r²SCAN run on Ba2 La1 Nb1 O6 in C2/m finished: formation energy = -3.3 eV per atom
G0W0@r2SCAN (with r2SCAN's spin-orbit coupling added) run on BaPbF6 in C2/m finished: calculated least direct gap by G0W0 with spin-orbit coupling = 6.03 eV, calculated excess of the least direct gap over the band gap by G0W0 with spin-orbit coupling = 0.00 eV
BEEF-vdW run on YbGaSn in P63/mmc finished: magnetic moment = 0.0 μB per atom
phonons alone in r2SCAN, at 300 K run on Au2 Cd1 Pd1 in P4/mmm finished: mean free path of electrons at 300 K in r2SCAN = 35.2 nm
r²SCAN run on C1 N1 Na1 O1 in R3m, -2% biaxial strain in the (11-20) plane finished: strain normal to the (11-20) plane = 2.047 %
GW (G0W0@r2SCAN) run on P1 S1 Y1 Zn1 in P3m1 finished: calculated band gap = 2.0 eV
r2SCAN+rVV10 run on Se3 Y2 in Cmmm finished: volume = 28 Å³ per atom
PBE run on Mo1 P2 Ti1 in Imm2 finished: elastic Debye temperature = 573.2 K
PBE+D3(BJ) run on MoSeTe in R3m, sheet, 4 layers finished: cleavage energy = 0.7 J/m²
LDA run on rock-salt TiC in Fm-3m, at 9 GPa (remark: without LO-TO splitting) finished: highest zone-center phonon = 584 cm⁻¹
r²SCAN run on Co2 Mn1 Ni1 Y2 in C2/m finished: density = 7.02 g/cm³, cohesive energy = 4.43 eV/atom, states at Fermi level = 0.52 per eV per atom
HSEsol run on HfGeO4 in P2/c, (001) surface, 7.4 Å film finished: calculated band gap = 4.3 eV
HSE06 run on Al1 Cs1 Te2 in I4/mcm finished: calculated least direct gap = 2.96 eV, calculated band gap with spin-orbit coupling = 2.37 eV
r²SCAN run on TiFe2P2 in Pnma finished: calculated least direct gap = 0.16 eV
SCAN run on rock-salt NaCl in Fm-3m finished: electron effective mass = 0.40 electron masses
PBEsol+DMFT at 600 K with a fixed double counting, paramagnetic run on Co1 Ge1 Ni1 in P63/mmc, double counting: fixed, kelvin: 600 finished: paramagnet's gap by DMFT = 0.0 eV, mass enhancement by DMFT = 1.7, electronic heat capacity coefficient γ by DMFT, per formula unit = 12.5 mJ/(mol K²), paramagnet's largest lasting local moment along one axis by DMFT = 0.4 μB, largest instantaneous local moment along one axis by DMFT = 1.48 μB